{"formula": "Mn₂NiRh₅", "sg": "Pbam", "xc": "r2SCAN", "distance to the convex hull [meV/atom]": 23, "cohesive energy [eV atom⁻¹]": 4.99, "density of states at the Fermi level [per eV per atom]": 0.93, "bare Sommerfeld coefficient [mJ/(mol K²)]": 17.60, "density [g/cm3]": 10.65}
{"formula": "ZnNi₄O₈", "sg": "R3̄m", "xc": "r2SCAN", "distance to the convex hull [meV/atom]": 31, "cohesive energy [eV atom⁻¹]": 4.36, "density of states at the Fermi level [per eV per atom]": 0.04, "bare Sommerfeld coefficient [mJ/(mol K²)]": 1.3, "density [g/cm3]": 5.23}
{"formula": "Ta₅WRu₄", "sg": "P4/mmm", "xc": "r2SCAN", "distance to the convex hull [meV/atom]": 56, "cohesive energy [eV atom⁻¹]": 7.63, "density of states at the Fermi level [per eV per atom]": 0.75, "bare Sommerfeld coefficient [mJ/(mol K²)]": 17.6, "density [g/cm3]": 15.53, "DFT+SOC formation energy [eV atom⁻¹]": -0.340}
{"formula": "MgAg₄Al₂", "sg": "R3̄m", "xc": "r2SCAN", "distance to the convex hull [meV/atom]": 73, "cohesive energy [eV atom⁻¹]": 2.95, "density of states at the Fermi level [per eV per atom]": 0.26, "bare Sommerfeld coefficient [mJ/(mol K²)]": 4.27, "density [g/cm3]": 6.85}
{"formula": "YBi₂WO₈", "sg": "Cmmm", "xc": "r2SCAN", "distance to the convex hull [meV/atom]": 144, "cohesive energy [eV atom⁻¹]": 5.35, "density of states at the Fermi level [per eV per atom]": 0.29, "bare Sommerfeld coefficient [mJ/(mol K²)]": 8.2, "density [g/cm3]": 7.79, "DFT+SOC formation energy [eV atom⁻¹]": -1.978}
{"formula": "YScNi2Ga2", "sg": "P-3m1", "xc": "r2SCAN", "distance to the convex hull [meV/atom]": 8, "cohesive energy [eV atom⁻¹]": 4.52, "density of states at the Fermi level [per eV per atom]": 0.64, "bare Sommerfeld coefficient [mJ/(mol K²)]": 9.12, "density [g/cm3]": 6.35}
{"formula": "Ta₃VW", "sg": "C2/m", "xc": "r2SCAN", "distance to the convex hull [meV/atom]": 59, "cohesive energy [eV atom⁻¹]": 7.35, "density of states at the Fermi level [per eV per atom]": 0.81, "bare Sommerfeld coefficient [mJ/(mol K²)]": 9.55, "density [g/cm3]": 15.32, "DFT+SOC formation energy [eV atom⁻¹]": -0.044}
{"formula": "IrTe₂S₆", "sg": "C2/m", "xc": "r²SCAN+rVV10", "distance to the convex hull [meV/atom]": 82, "cohesive energy [eV atom⁻¹]": 3.56, "density of states at the Fermi level [per eV per atom]": 0.20, "bare Sommerfeld coefficient [mJ/(mol K²)]": 4.23, "density [g/cm3]": 5.18, "DFT+SOC formation energy [eV atom⁻¹]": -0.100}
{"formula": "HoB2C2", "sg": "P4/mbm", "xc": "r2SCAN", "distance to the convex hull [meV/atom]": 0.0, "density of states at the Fermi level [per eV per atom]": 0.17, "bare Sommerfeld coefficient [mJ/(mol K²)]": 2.00, "density [g/cm3]": 6.99}
{"formula": "Ho₂Fe₃Si₅", "sg": "P4/mnc", "xc": "r2SCAN", "distance to the convex hull [meV/atom]": 0.0, "density of states at the Fermi level [per eV per atom]": 0.30, "bare Sommerfeld coefficient [mJ/(mol K²)]": 7.2, "density [g/cm3]": 7.34, "net magnetic moment excluding 4f moments [μB per formula unit]": 0.00}
{"formula": "ScCrRh₆", "sg": "P4/mmm", "xc": "r2SCAN", "distance to the convex hull [meV/atom]": 17, "cohesive energy [eV atom⁻¹]": 5.40, "density of states at the Fermi level [per eV per atom]": 0.91, "bare Sommerfeld coefficient [mJ/(mol K²)]": 17.20, "density [g/cm3]": 10.46}
{"formula": "TmB₂C₂", "sg": "P4/mbm", "xc": "r2SCAN", "distance to the convex hull [meV/atom]": 0.0, "density of states at the Fermi level [per eV per atom]": 0.16, "bare Sommerfeld coefficient [mJ/(mol K²)]": 1.90, "density [g/cm3]": 7.28}